First-principles data

At the MACE-MPA-0 (machine-learned potential) level, orthorhombic CuZn$_{4}$O$_{5}$ (Imm2) shows a cell volume of 247.3 Å³ and a number of formula units Z of 2. At the HSE06 level, orthorhombic FeNiCo$_{2}$Ge$_{8}$ (Immm) shows a cell volume of 395.5 Å³ and a number of atoms in the cell of 24. At the r²SCAN+rVV10 level, orthorhombic Ru$_{3}$BiSb$_{5}$ (Pmn2$_{1}$) shows a cell volume of 390.1 Å³, a number of formula units Z of 2 and a volume per atom of 21.67 Å³. At the PBE+rVV10L level, rhombohedral GeSb$_{2}$Se$_{2}$Te$_{2}$ (R3m) shows a cell volume (hexagonal axes, Z = 3) of 598.8 Å³. According to PBE, rhombohedral NaICl$_{2}$ (R$\bar{3}$m) has a cell volume (hexagonal axes) of 380.3 Å³, a number of atoms in the cell of 12 and a volume per atom of 31.69 Å³. According to LDA, cubic IrZnCuGa (F$\bar{4}$3m) has a cell volume (Z = 4) of 207.2 Å³. At the rVV10 level, rhombohedral Cu$_{2}$TiCl$_{6}$ (R3) shows a cell volume (hexagonal axes, 27 atoms) of 596.8 Å³. According to PBEsol, PtCo2Pd (P3m1) has a cell volume of 51.51 Å³ and a number of atoms in the cell of 4. According to r²SCAN+rVV10, rhombohedral GaAlSb$_{2}$ (R3m) has a cell volume (hexagonal axes) of 346.0 Å³ and a number of formula units Z of 3. According to PBE, cubic perovskite lanthanum aluminum oxide has a cell volume (5 atoms) of 55.33 Å³. According to HSE06+D3, monoclinic C$_{6}$H$_{2}$Cl$_{2}$O$_{4}$ (P2$_{1}$/c) has a cell volume (Z = 2) of 356.1 Å³. According to r²SCAN, Sr2Pt7AlAs3 (I-4m2) has a cell volume of 483.3 Å³ and a number of atoms in the cell of 26.